## chromium ferrite (P4_1)
r²SCAN+U results
stiffness coefficient c16: 0.7 GPa

## mozartite CaMnSiO4(OH)
r²SCAN+U and HSE06 results
stiffness coefficient c44: 61.1 GPa
stiffness coefficient c55: 72.7 GPa
stiffness coefficient c66: 50.4 GPa

## CdZn3Se4 (P-4m2)
r²SCAN+rVV10 and r²SCAN results
stiffness coefficient c11: 104 GPa
stiffness coefficient c12: 33.0 GPa
stiffness coefficient c13: 54.5 GPa
stiffness coefficient c33: 86.7 GPa
stiffness coefficient c44: 32.5 GPa
stiffness coefficient c66: 14.8 GPa

## Zr5CP3 (P6_3/mcm)
r2SCAN results
stiffness coefficient c11: 341 GPa
stiffness coefficient c12: 95.6 GPa
stiffness coefficient c13: 79.8 GPa
stiffness coefficient c33: 261 GPa
stiffness coefficient c44: 71.2 GPa

## Zr2Mn3Fe (Ama2)
r2SCAN results
stiffness coefficient c11: 175 GPa
stiffness coefficient c12: 32.6 GPa
stiffness coefficient c13: 37.7 GPa
stiffness coefficient c22: 194 GPa
stiffness coefficient c23: 49.5 GPa
stiffness coefficient c33: 162 GPa

## LaPtZn2Al (Imm2)
r2SCAN results
stiffness coefficient c44: 45.4 GPa
stiffness coefficient c55: 41.5 GPa
stiffness coefficient c66: 15.6 GPa

## Ca4AlSn3 (Pmm2)
r2SCAN results
stiffness coefficient c11: 88.2 GPa
stiffness coefficient c12: 19.6 GPa
stiffness coefficient c13: 24.3 GPa
stiffness coefficient c22: 74.4 GPa
stiffness coefficient c23: 20.1 GPa
stiffness coefficient c33: 83.7 GPa

## ScCoRhGa (F-43m)
r2SCAN results
stiffness coefficient c11: 220 GPa
stiffness coefficient c12: 107 GPa
stiffness coefficient c44: 88.7 GPa